Crystal  Symmetry  Functional  Remark  Result
PdCu2Zn3  P4/mmm  PBEsol  -  unit-cell volume 76.79 Å³; number of formula units Z 1; volume per atom 12.80 Å³
CoCs₃NbO₅  P2₁/m  r2SCAN+U  -  unit-cell volume (20 atoms) 491.2 Å³
Ag₂STe  Cmc2₁  r2SCAN+rVV10  -  unit-cell volume 388.0 Å³; number of formula units Z 4
Hg₂Mg₂Te₅Zn  R3m  PBEsol  -  unit-cell volume (hexagonal axes, 30 atoms) 980.7 Å³
CHfN₂Nb₂  I4/mmm  PET-OMAD-S (machine-learned potential)  -  unit-cell volume (12 atoms) 132.4 Å³
Ac2SH4  R-3m  r2SCAN+SOC  -  unit-cell volume (hexagonal axes) 348.8 Å³; number of formula units Z 3
CuO₂Sn  P4mm  LDA  doubtful: it relaxed to a cell whose proportions differ from the given one's by over 8%  unit-cell volume (4 atoms) 54.27 Å³
HfPtSr  P4/nmm  PBEsol  -  unit-cell volume 158.4 Å³; number of formula units Z 2
Ge₂LaPt  Cmcm  SevenNet-l3i5 (machine-learned potential)  -  unit-cell volume 345.3 Å³; number of atoms in the cell 16; volume per atom 21.58 Å³
Zr2V2C3  C2/m  PBEsol  -  unit-cell volume (Z = 2) 170.1 Å³; volume per atom 12.15 Å³
HfN₄Nb₄Zr₃  I4mm  MACE-MPA-0 (machine-learned potential)  -  unit-cell volume 342.5 Å³; number of formula units Z 2
H₆Li₄Os  R3̄c  r²SCAN  -  unit-cell volume (hexagonal axes, Z = 6) 587.4 Å³